Simulation summary

Compound	Symmetry	Functional	Result
LaInOSe2	Aem2, #39	DFT (r2SCAN)	n (E ∥ a) 2.695; n (E ∥ b) 2.744; refractive index n_c (E ∥ c) 2.672
tetragonal arsenic pentoxide	-	DFT (r2SCAN)	ordinary index of refraction n_o (E ⊥ c) 1.819; refractive index n_c (E ∥ c) 1.866